{"formula": "Zn3Ag2Hf", "sg": "P4/mmm, No. 123", "xc": "DFT-r2SCAN", "450 nm reflectance [%]": 44, "550 nm reflectance [%]": 64, "633 nm reflectance [%]": 75, "650 nm reflectance [%]": 76}
{"formula": "TaFeF6", "sg": "Fm-3m, No. 225", "xc": "PET-OMat-S (machine-learned potential)", "minimum optical phonon frequency ω_min at the Γ point (imaginary modes negative) [cm⁻¹]": 51.23}
{"formula": "Cr3B2", "sg": "P4/mbm", "xc": "DFT-r2SCAN", "E_f [eV/atom]": -0.31}
{"formula": "dihafnium selenide (Hf2Se)", "sg": "P6_3/mmc, No. 194", "case": "(10-10) face, 11.8 Å thick", "xc": "optB86b-vdW", "density of electronic states g(E) within roughly 0.2 eV on either side of the Fermi level [states/eV per atom]": 0.753}
{"formula": "Ir4MnW3", "sg": "I4/mmm, No. 139", "xc": "DFT-r2SCAN", "mean atomic volume [Å³/atom]": 14.6}
{"formula": "amorphous Sn51Al30Ga19 oxide", "xc": "r²SCAN+rVV10", "remark": "a learned potential made the glass", "mass density ρm [g cm⁻³]": 5.56}
{"formula": "MnCo4Ga5", "sg": "P4/mmm", "case": "(001) surface, ending in half a plane of Mn over Ga", "xc": "DFT-r2SCAN", "Mn magnetic moment (topmost sites, within atomic spheres) [Bohr magnetons]": 4.05, "Co magnetic moment (topmost sites, within atomic spheres) [Bohr magnetons]": 0.77}
{"formula": "Zn4Ag3F12", "sg": "Im-3, No. 204", "xc": "DFT-HSE06", "calculated single-spin-channel band gap [eV]": 4.43}
{"formula": "AgGaAl", "sg": "C2/m", "xc": "DFT-r2SCAN", "DOS(EF) [per eV per atom]": 0.27}
{"formula": "Re2WO6", "sg": "P4_2/mnm, No. 136", "xc": "DFT-r2SCAN", "mean atomic volume [Å³/atom]": 10.9}
{"formula": "ZnMg3Si2", "sg": "Pn-3m, No. 224", "xc": "DFT (LDA)", "density of electronic states g(E) within roughly 0.4 eV on either side of the Fermi level [states/eV per atom]": 0.166, "highest Γ-point phonon frequency of the simulation cell [cm⁻¹]": 363.3, "ΔH_mix relative to Mg2Si (Fm-3m) and Zn2Si (Fm-3m) [meV/atom]": 27.49}
{"formula": "Sn2HgPdLi4", "sg": "P-4m2, No. 115", "xc": "DFT-r2SCAN", "mean atomic volume [Å³/atom]": 17.4}
{"formula": "ThSrI6", "sg": "R-3, No. 148", "xc": "revTPSS", "calculated energy gap [eV]": 3.30}
{"formula": "Ni3K2S4", "sg": "Fddd, No. 70", "xc": "DFT-r2SCAN", "average longitudinal optical (LO) phonon energy [meV]": 16}
{"formula": "RuBiO5", "sg": "P1, No. 1", "xc": "r²SCAN+rVV10", "E_f [eV/atom]": -0.92}
{"formula": "Ti2HfInN4", "sg": "P2/m, No. 10", "case": "+4.5% shear, axes [001] and [010]", "xc": "DFT-PBEsol", "calculated energy gap [eV]": 0.00}
{"formula": "MoWNbC3", "sg": "Cm, No. 8", "xc": "PET-OMAD-S (machine-learned potential)", "mean atomic volume [Å³/atom]": 10.6}
{"formula": "CuFe3Ti4", "sg": "Im-3m, No. 229", "case": "(3 2 1) face", "xc": "DFT-r2SCAN", "surface formation energy [J m⁻²]": 2.31}
{"formula": "InZnMg2", "sg": "I4/mmm, No. 139", "xc": "DFT-r2SCAN", "electric field gradient Vzz at Mg [×10²¹ V/m²]": 0.14, "ηQ(Mg)": 0.00, "modulus of the magnesium nuclear quadrupole coupling e²Qq/h [MHz]": 0.654, "highest NQR transition frequency for Mg [MHz]": 0.196, "electric field gradient Vzz at Zn [×10²¹ V/m²]": -0.68, "ηQ(Zn)": 0.00}
{"formula": "lead borophosphate (PbBPO5)", "sg": "P3_121, No. 152", "case": "(10-10) in-plane biaxial strain of +1.2%", "xc": "DFT-PBEsol", "absorption edge at α = 10 μm⁻¹ [eV]": 4.826, "reflectance (589 nm) [%]": 11.15, "optical constant n at 589 nm": 2.002, "imaginary part of the refractive index at 589 nm": 0.000, "optical constant n at 193 nm": 2.603, "imaginary part of the refractive index at 193 nm": 1.022}
{"formula": "MgGa2SiAs4", "sg": "I-42m", "xc": "DFT-r2SCAN", "maximum polar-mode LO frequency ωLO [cm⁻¹]": 397}
{"formula": "titanite-type CaSi2O5", "sg": "C2/c, No. 15", "xc": "revPBE", "elastic stiffness c33 [GPa]": 325, "elastic stiffness c44 [GPa]": 36.7, "elastic stiffness c66 [GPa]": 86.7}
{"formula": "Sc2Cd2O5", "sg": "C2/m, No. 12", "xc": "DFT-r2SCAN", "crystallographic density Dx [g cm⁻³]": 5.59, "energy above the lowest-energy combination of other phases [meV/atom]": 36, "E_coh per atom [eV/atom]": 5.38}
{"formula": "TaCu3S3Se", "sg": "R3m, No. 160", "xc": "DFT-r2SCAN", "minimum optical phonon frequency ω_min at the Γ point (imaginary modes negative) [cm⁻¹]": 82.46, "isotropic average of the lattice thermal conductivity tensor at room temperature [W/mK]": 4.938, "lattice thermal conductivity κ⊥ (normal to c) at room temperature [W/mK]": 4.742, "phonon thermal conductivity along the c-axis at room temperature [W/mK]": 5.331, "directionally averaged lattice thermal conductivity at room temperature without isotope scattering [W/mK]": 4.981}